When a neutral Al-on-Co antisite (6-fold site) in Co2Al5 (P63/mmc) (28-atom cell) is calculated with DFT-PBEsol, the density of states within about 0.4 eV of the Fermi level is 0.335 states/eV per atom.
We ran DFT-PBEsol on RaCrS2 (P4/nmm) (FM ordering) and found that its density of states within about 0.4 eV of the Fermi level is 0.232 states/eV per atom, its spin polarisation near the Fermi level is 63.03 % and its largest spin moment on one atom is 3.270 μB.